Simulation summary

[r2SCAN+rVV10] LiBaBi (P63/mmc): unit cell volume (6 atoms) = 198.2 Å³, volume per atom = 33.04 Å³
[SCAN] wurtzite Si0.5Ge0.5 (P63mc, No. 186): unit cell volume (4 atoms) = 84.37 Å³, volume per atom = 21.09 Å³
[DFT (LDA)] Al4Sb3As (P-43m): unit cell volume = 214.3 Å³, number of formula units Z = 1, volume per atom = 26.78 Å³
[DFT (r2SCAN)] Ag4Au5Sn (P4/mmm): unit cell volume (Z = 1) = 183.4 Å³, volume per atom = 18.34 Å³